At the r2SCAN level, NbW2Mo9 (No. 71) (+1.5% (010) biaxial strain) shows a longest W–neighbour distance in the first coordination sphere of 2.781 Å and a relative change in the (010) interplanar spacing of -1.316 %.
At the r2SCAN level, PtGe4As2 (No. 62) (spin-unpolarized) shows a formation enthalpy of -0.01 eV per atom.